DFT results

According to r2SCAN+U+rVV10 shifted to the HSE06 gap, CoMn2O6 (space group Cmce) has a static refractive index n(0) of 2.59, an ε_∞ of 6.69, a refractive index n (λ = 589 nm) of 2.80, a birefringence Δn at long wavelengths of 0.572, a double refraction for 589 nm light of 0.682 and an Abbe no. of 8.4.
At the r2SCAN level, H migration by the interstitial mechanism in BN (zinc-blende, charge -1) (remark: this method missed its lab check) shows an energy barrier for migration in three dimensions of 1.38 eV.
According to MS0, FeS6F2 (space group P-1) (spins alternating (010) planes) has a maximum atom-resolved spin moment of 3.615 μ_B.
According to r2SCAN with HSE06 band edges, a N-on-O substitution (N_O) in rhombohedral B6CaO18Sr6Zr (space group R-3) (site 18f at 0.04 0.16 0.38) has a zero-phonon line (ZPL) for electron capture at q = 0 of 3.82 eV, a relaxation energy for electron capture in charge state 0 of 1.36 eV, a mean phonon energy of the q → q − 1 electron-capture transition with q = 0 of 77 meV, a lower limit on the Huang–Rhys factor for electron capture by a center of charge 0 of 17.5 and an emission peak energy for radiative electron capture in charge state 0 of 2.47 eV.
According to r2SCAN, tetragonal palladium thallium selenide Pd5TlSe (space group P4/mmm) has a volume of 16.9 Å3/atom.
According to HSE06+SOC, the AlxGa1−xP (x = 0.0625)/InxGa1−xP (x = 0.125) interface, pseudomorphic on AlAs0.375P0.625(001) has a conduction-band edge of In0.125Ga0.875P above that of Al0.0625Ga0.9375P of 0.130 eV, a valence-band edge of Al0.0625Ga0.9375P above that of In0.125Ga0.875P of -0.003 eV, a calculated energy gap of Al0.0625Ga0.9375P of 1.945 eV and a calculated energy gap of In0.125Ga0.875P of 2.073 eV.
At the r2SCAN level, LaTaN3 (space group P21/c) shows a spin-orbit-corrected cohesive energy E_coh of 6.52 eV atom⁻¹.
At the r2SCAN level, Sc3CrAl3Si2 (space group P-62m) shows a principal component of the electric field gradient at the scandium site of -0.83 ×10²¹ V/m², a scandium electric field gradient (EFG) asymmetry parameter of 0.17, a magnitude of the Sc quadrupole coupling constant of 4.43 MHz, a highest zero-field quadrupole resonance frequency of the Sc nuclei of 0.947 MHz, a principal component of the electric field gradient at the chromium site of -2.66 ×10²¹ V/m² and a chromium electric field gradient (EFG) asymmetry parameter of 0.12.
According to r2SCAN+rVV10, Y(NH3)5(BH4)3 (space group P63) has a principal component of the electric field gradient at the yttrium site of -6.23 ×10²¹ V/m², an yttrium electric field gradient (EFG) asymmetry parameter of 0.00, a principal component of the electric field gradient at the boron site of -0.51 ×10²¹ V/m², a boron electric field gradient (EFG) asymmetry parameter of 0.99, a magnitude of the B quadrupole coupling constant of 0.499 MHz and a highest zero-field quadrupole resonance frequency of the B nuclei of 0.288 MHz.
At the r2SCAN level, orthorhombic Ir-Ga-Al compound Ir6Ga5Al (space group Immm) shows an average imaginary part of the interband relative permittivity (800–2500 nm) of 24.
At the r2SCAN+U level, monoclinic FMoO5V (space group P21) shows a bulk elastic modulus of 36 GPa.
According to r2SCAN, tetragonal La-Au-Zn compound LaAu8Zn4 (space group I4/mmm) has a Zn–Zn nearest-neighbor distance of 2.68 Å, a closest Au–Zn contact distance of 2.70 Å and a closest La–Au contact distance of 3.13 Å.
At the r2SCAN+U level, monoclinic scandium titanium oxide ScTi2O5 (space group Cc) shows an elastic stiffness C11 of 280 GPa, an elastic stiffness C12 of 127 GPa, an elastic stiffness C13 of 142 GPa, an elastic stiffness C22 of 337 GPa, an elastic stiffness C23 of 117 GPa and an elastic stiffness C33 of 297 GPa.
According to r2SCAN+rVV10, MoSi2-type MoU2 has an E_form of 0.10 eV atom⁻¹.
According to r2SCAN, orthorhombic Ni-Ga-Sn compound Ni5Ga3Sn2 (space group Cmcm) has a Re(ε) at 633 nm of 0.92 and an imaginary part of the dielectric function at 633 nm of 14.
At the r2SCAN+rVV10 level, Ta2O5–Sc2O3–TiO2–La2O3 glass (52.2 mol% Ta2O5, 20.4 mol% Sc2O3, 23 mol% TiO2, 4.4 mol% La2O3) (remark: a learned potential made the glass) shows a density ρ of 6.66 g/cm³.
At the r2SCAN+rVV10 level, a (001)-oriented surface of monoclinic BaH2O4Sn2 (space group P21/m) (Sn termination above Sn and H) shows a change in distance of the outermost Sn atoms from the slab midplane on relaxation of 0.08 Å.
According to DD-RSH-CAM, a F-on-O substitution (F_O) in trigonal BaCa2MgO8Si2 (space group P-3) (site 2d at 1/3 2/3 0.01) has an ε(−1/+1) − E_v of 6.88 eV and an E_c − ε(−1/+1) of 1.93 eV.
According to r2SCAN+SOC, triclinic C8H14N4OS (space group P-1) has a VB spin splitting of 0.00 meV, a spin-splitting coefficient α_VB of 0.00 eV Å, a SOC-induced conduction-band spin splitting of 0.00 meV and a coefficient α of the linear-in-k spin splitting in the conduction band of 0.00 eV Å.
At the r2SCAN+rVV10 level, As5Te27Se68 glass (at.%) (remark: a learned potential made the glass) shows a harmonic lattice specific heat C_V at 500 K of 0.268 kJ/(kg K) and a harmonic lattice specific heat C_V at 600 K of 0.269 kJ/(kg K).
According to r2SCAN, SrPd3AgAu (space group P-6m2) has a C_abs/V of a small sphere in water (400–700 nm) of 19 μm²/μm³ and a C_abs/V of a small sphere in water (700–1350 nm) of 4.9 μm²/μm³.
According to r2SCAN, monoclinic platinum ruthenium oxide PtRuO4 (space group P21/c) has a Néel temperature of 295 K, a T_MF of 403 K, a Weiss constant θ of -326 K, a magnon bandwidth W of 141 meV, a maximum magnon velocity of 56 km s⁻¹ and a smallest spin wave velocity of 37 km s⁻¹.
At the r2SCAN level, B11 CuTi (+3% biaxial strain in the (110) plane) shows a lattice strain Δd/d_0 of the (110) planes of -2.212 %.
At the r2SCANh level, Li2Si(CN2)3 (space group R-3c) shows an ε_∞ of 3.55, a lowest Γ-point optical vibrational wavenumber of 97 cm⁻¹ and a maximum phonon frequency ω_max at Γ (with NAC) of 2346 cm⁻¹.